DFT results

optPBE-vdW run on NbPd7 (Fm-3m), at 3 GPa finished: density of states N(E) averaged over approximately EF ± 0.2 eV = 0.822 states/eV per atom, arithmetic mean of the Voigt and Reuss shear moduli = 73.25 GPa, isotropic Young's modulus in the Voigt–Reuss–Hill (VRH) scheme = 195.2 GPa, elastic stiffness coefficient c11 = 253.6 GPa, elastic stiffness coefficient c12 = 163.9 GPa, elastic stiffness coefficient c44 = 101.8 GPa
r2SCAN run on B2NAs (R3m) finished: density of states N(E) averaged over approximately EF ± 0.2 eV = 0.035 states/eV per atom
AM05 run on Sr2Ag3 (#71) finished: density of states N(E) averaged over approximately EF ± 0.2 eV = 0.474 states/eV per atom
PBEsol+D3(BJ) run on BaCaGeBi (#47) finished: density of states N(E) averaged over approximately EF ± 0.2 eV = 0.542 states/eV per atom, average vF = 6.892 10⁵ m/s
PBEsol run on RhPtZnCd (#47) finished: density of states N(E) averaged over approximately EF ± 0.2 eV = 0.278 states/eV per atom, arithmetic mean of the Voigt and Reuss shear moduli = 54.59 GPa, isotropic Young's modulus in the Voigt–Reuss–Hill (VRH) scheme = 148.8 GPa, free-carrier plasma energy averaged over all directions = 5.321 eV, mean ρ0 × λ over crystal directions = 14.63 10⁻¹⁶ Ω m², Poisson's ratio (Hill) = 0.362
PBEsol run on CoNi4Ag3 (#99) finished: density of states N(E) averaged over approximately EF ± 0.2 eV = 1.081 states/eV per atom, spin polarisation near the Fermi level = -66.34 %, max. atomic spin moment ms = 1.775 Bohr magnetons
TASK run on Ba2MgInZn2Ga4 (#21) (remark: doubtful) finished: density of states N(E) averaged over approximately EF ± 0.2 eV = 0.355 states/eV per atom
LDA run on ordered Zn0.5Cd0.5O (#123), uniaxial ε_[001] = +3.6%, ε⊥ = 0 finished: density of states N(E) averaged over approximately EF ± 0.2 eV = 0.087 states/eV per atom
MS2 run on MoIr3 (P63/mmc) finished: density of states N(E) averaged over approximately EF ± 0.2 eV = 0.579 states/eV per atom
WC run on LaRuNiP2 (#119) finished: density of states N(E) averaged over approximately EF ± 0.2 eV = 0.825 states/eV per atom
LDA run on Mg3Ca (Pm-3m), on the lattice of Mg3Y finished: density of states N(E) averaged over approximately EF ± 0.2 eV = 0.633 states/eV per atom
PBEsol run on niobium digermanide (NbGe2) (#70) finished: density of states N(E) averaged over approximately EF ± 0.2 eV = 0.438 states/eV per atom, arithmetic mean of the Voigt and Reuss shear moduli = 94.71 GPa, isotropic Young's modulus in the Voigt–Reuss–Hill (VRH) scheme = 235.7 GPa, free-carrier plasma energy averaged over all directions = 3.988 eV, mean ρ0 × λ over crystal directions = 15.87 10⁻¹⁶ Ω m², Poisson's ratio (Hill) = 0.244
PBEsol+SOC run on TaPt2 (Immm) finished: density of states N(E) averaged over approximately EF ± 0.2 eV = 0.536 states/eV per atom, average vF = 5.724 10⁵ m/s
optB88-vdW run on WAu (#221) finished: density of states N(E) averaged over approximately EF ± 0.2 eV = 1.305 states/eV per atom, average vF = 3.705 10⁵ m/s
r2SCAN run on VRuPd2 (#123) finished: density of states N(E) averaged over approximately EF ± 0.2 eV = 0.844 states/eV per atom, average vF = 3.130 10⁵ m/s, arithmetic mean of the Voigt and Reuss shear moduli = 119.2 GPa, isotropic Young's modulus in the Voigt–Reuss–Hill (VRH) scheme = 307.4 GPa, elastic stiffness coefficient c11 = 348.7 GPa, elastic stiffness coefficient c12 = 209.2 GPa
TM run on CuAuInSn2 (#156) finished: density of states N(E) averaged over approximately EF ± 0.2 eV = 0.398 states/eV per atom